Simulation summary

- Fe3B2 in P4/mbm: r²SCAN cell volume V (Z = 2) 88.40 Å³
- Ga3BAs4 in R3m: GGA-PBEsol cell volume V (hexagonal axes, Z = 3) 488.2 Å³, volume per atom 20.34 Å³
- Cs2(OH)I in P2_1/m: r²SCAN+rVV10 cell volume V (10 atoms) 333.5 Å³, volume per atom 33.35 Å³
- Sc4SeTe5 in Cm: rVV10 cell volume V 587.8 Å³, number of formula units Z 2
- GeZr6C6Sn in R3m: r²SCAN cell volume V (hexagonal axes) 740.8 Å³, number of formula units Z 3
- Pb4CdSTe4 in R-3m: HSE cell volume V (hexagonal axes) 944.3 Å³, number of atoms in the cell 30
- NiAs-type ZrTe in P6_3/mmc: r²SCAN cell volume V 96.44 Å³, number of formula units Z 2
- scandium rhodium cobalt carbide Sc3Rh4CoC2 in P4/mbm: GGA-PBE cell volume V (20 atoms) 267.0 Å³, volume per atom 13.35 Å³
- cubic RbNiF3 in Pm-3m: GGA-PBE cell volume V (5 atoms) 70.19 Å³
- Hf2VCN2 in Immm: PET-MAD-S 1.6 (machine-learned potential) cell volume V (12 atoms) 131.9 Å³
- Rb2PtCl4 in P4/mmm: GGA-PBEsol cell volume V (7 atoms) 220.4 Å³
- K5HCl4 in R-3m: r²SCAN+rVV10 cell volume V (hexagonal axes) 866.1 Å³, number of atoms in the cell 30